We ran DFT (PBEsol) on hexagonal close-packed palladium and found that its volume of the conventional unit cell is 29.24 Å³ and its number of atoms in the cell is 2.
When strontium plumbate (SrPbO3) in Imma is calculated with SevenNet-0 (machine-learned potential), the volume of the conventional unit cell (Z = 4) is 309.8 Å³.
We ran TPSS on Pd2Cu in P6_3/mmc and found that its volume of the conventional unit cell (Z = 2) is 83.31 Å³.
When Li2IrGa in F-43m is calculated with rSCAN, the volume of the conventional unit cell (Z = 4) is 210.2 Å³.